DFT results

As2SeSBr2 [Pm] by PET-OMat-S+D3(BJ) (machine-learned potential) -> volume of the unit cell (6 atoms) 154.5 Å³
Sr6La2Al5Ta3O24 [R-3m] by r2SCAN meta-GGA -> volume of the unit cell (hexagonal axes, Z = 3) 1396 Å³
double perovskite Ba2YNbO6 by r2SCAN meta-GGA -> volume of the unit cell 605.3 Å³, number of atoms in the cell 40, volume per atom 15.13 Å³
Zr3Mo2Co2Si2 [P21] by r2SCAN meta-GGA -> volume of the unit cell (36 atoms) 572.8 Å³, volume per atom 15.91 Å³
rock-salt LiI by rev-vdW-DF2 -> volume of the unit cell 217.0 Å³, number of atoms in the cell 8
Mn4Al3GaGe4 [I4mm] by PET-OMat-S (machine-learned potential) -> volume of the unit cell 358.4 Å³, number of formula units Z 2, volume per atom 14.93 Å³
SrRu2As2 [I4/mmm] by PET-OMAD-S (machine-learned potential) -> volume of the unit cell (10 atoms) 190.3 Å³
AsSeCl [P3m1] by rev-vdW-DF2 -> volume of the unit cell (3 atoms) 72.09 Å³
Ca2Pt3AlSi4 [P-4m2] by r2SCAN meta-GGA -> volume of the unit cell 174.8 Å³, number of atoms in the cell 10, volume per atom 17.48 Å³
Cs2LiVS4 [Fddd] by r2SCAN+rVV10 -> volume of the unit cell 1888 Å³, number of atoms in the cell 64, volume per atom 29.50 Å³
NaSbSeTe [R3m] by DFT (PBEsol) -> volume of the unit cell (hexagonal axes) 336.2 Å³, number of formula units Z 3
KCuS [Pnma] by HSE06 hybrid DFT -> volume of the unit cell 363.7 Å³, number of formula units Z 4
Hf6PtSn [P-3] by DFT (PBEsol) -> volume of the unit cell 477.1 Å³, number of formula units Z 3
Sr4Ta2O9 [P21/c] by r2SCAN meta-GGA -> volume of the unit cell 861.0 Å³, number of formula units Z 4
Ba3SrTa2O9 [P321] by r2SCAN meta-GGA -> volume of the unit cell (Z = 1) 246.0 Å³, volume per atom 16.40 Å³
MgZnO2 [I41/amd] by PET-MAD-S 1.6+D3(BJ) (machine-learned potential) -> volume of the unit cell (16 atoms) 150.6 Å³
In2AsN [P4/mmm] by DFT (PBEsol) -> volume of the unit cell 71.90 Å³, number of formula units Z 1
ThPt4Ge12 [Im-3] by DFT (PBE) -> volume of the unit cell 659.6 Å³, number of atoms in the cell 34, volume per atom 19.40 Å³
Ag7TlSe [P4/nmm] by r2SCAN+rVV10 -> volume of the unit cell 702.0 Å³, number of atoms in the cell 36, volume per atom 19.50 Å³
ordered Si0.5Ge0.125Sn0.375 [P2] by revTPSS -> volume of the unit cell 204.4 Å³, number of atoms in the cell 8, volume per atom 25.55 Å³
UNiGe [Pnma] by r2SCAN meta-GGA -> volume of the unit cell (12 atoms) 214.9 Å³
TaMoAuAl5 [Pmm2] by AM05 -> volume of the unit cell (Z = 1) 122.9 Å³, volume per atom 15.37 Å³
CuNiF8 [C2/m] by r2SCAN meta-GGA -> volume of the unit cell (20 atoms) 228.2 Å³, volume per atom 11.41 Å³
SrLaGaTcO6 [P-43m] by HSE06 hybrid DFT -> volume of the unit cell 481.2 Å³, number of formula units Z 4